Computed values

| formula | symmetry | functional | result |
|---|---|---|---|
| Mg2GeO4 | P-3m1 | r2SCAN+D3(BJ) | unit-cell volume 151.1 Å³; number of atoms in the cell 14 |
| CuAu-ordered AlCuS2 | - | WC | unit-cell volume 73.16 Å³; number of atoms in the cell 4 |
| CdAgCe | No. 194 | r2SCAN | unit-cell volume (Z = 2) 141.7 Å³ |
| RhLi3H4 | No. 63 | r2SCAN | unit-cell volume (Z = 4) 292.8 Å³; volume per atom 9.150 Å³ |